r2SCAN with HSE06 band edges gives substitutional Sn on the Te site (SnTe) in α-TeO2 (remark: further charges may be stable) a PL band width W(300 K) for hole capture by the -1 state of 0.61 eV.

r2SCAN with HSE06 band edges predicts that substitutional Mg on the Ga site (MgGa) in Sr3Ga4O9 (strontium gallium oxide) (space group P-1, no. 2) (site 2i at 0.39 0.17 0.8) has a full width at half maximum of the emission band at room temperature for electron capture at charge 0 of 0.65 eV.

r2SCAN with HSE06 band edges gives Nb on Zr's site in ZrOS (space group P213) a PL band width W(300 K) for hole capture by the 0 state of 0.44 eV.

DD-RSH-CAM predicts that substitutional Ce on the Ga site (CeGa) in beta-Ga2O3 (space group C2/m, no. 12) (site 4i at 0.34 0 0.19) (remark: further charges may be stable) has a PL band width W(300 K) for hole capture by the 0 state of 0.76 eV.

r2SCAN with HSE06 band edges gives substitutional F on the O site (FO) in SrGeTeO6 (space group P312, no. 149) a PL band width W(300 K) for hole capture by the 0 state of 0.82 eV.

r2SCAN with HSE06 band edges predicts that interstitial F in Na3ScF6 (space group P21/c) has a full width at half maximum of the emission band at room temperature for electron capture at charge 0 of 1.02 eV.

r2SCAN with HSE06 band edges predicts that substitutional C on the O site (CO) in MgTeO4 (space group P2/c, no. 13) (site 4g at 0.28 0.4 0.07) has a PL band width W(300 K) for hole capture by the 0 state of 0.59 eV.

r2SCAN+rVV10 with HSE06 band edges gives Al on Sn's site in 2H-SnS2 (space group P-3m1) a full width at half maximum of the emission band at room temperature for electron capture at charge 0 of 0.45 eV.

r2SCAN with HSE06 band edges gives substitutional P on the Si site (PSi) in Cu2CdSiSeS3 (space group Cm, no. 8) a PL band width W(300 K) for hole capture by the 0 state of 0.37 eV.

r2SCAN with HSE06 band edges gives P vacancy in chalcopyrite ZnGeP2 (space group I-42d) (remark: further charges may be stable) a full width at half maximum of the emission band at room temperature for electron capture at charge 0 of 0.28 eV.

r2SCAN with HSE06 band edges predicts that Ca on the Ti site (CaTi) in orthorhombic perovskite CaTiO3 (remark: further charges may be stable; By its imaginary polar vibration the perfect crystal would distort at 0 K, and these numbers are for the undistorted form) has a full width at half maximum of the emission band at room temperature for electron capture at charge -1 of 0.73 eV.

r2SCAN with HSE06 band edges predicts that substitutional Mn on the Zn site (MnZn) in gahnite (ZnAl2O4) has a full width at half maximum of the emission band at room temperature for electron capture at charge +1 of 0.80 eV.

r2SCAN with HSE06 band edges gives Cl on O's site in LiTa3O8 (space group C2/c) (site 8f at 0.15 0.05 0.06) a PL band width W(300 K) for hole capture by the 0 state of 0.59 eV.

r2SCAN with HSE06 band edges gives Al on Si's site in gamma-Y2Si2O7 (space group P21/c) (remark: further charges may be stable) a full width at half maximum of the emission band at room temperature for electron capture at charge 0 of 0.67 eV.

r2SCAN with HSE06 band edges predicts that substitutional Li on the Sr site (LiSr) in BaSr2F6 (barium strontium fluoride) (space group I4/mmm, no. 139) (remark: further charges may be stable) has a full width at half maximum of the emission band at room temperature for electron capture at charge 0 of 1.01 eV.

r2SCAN with HSE06 band edges predicts that a Sc interstitial (Sc_{i}) in 3R-AgScO2 has a PL band width W(300 K) for hole capture by the +2 state of 0.45 eV.